Computed values

ordered Hg0.5Zn0.5S, thin (110)-oriented layer, around 8 Å in thickness, indices relative to the ordered structure's axes, outermost S exchanged for Se by GGA-PBEsol => calculated lowest direct band-gap energy E_dir 1.387 eV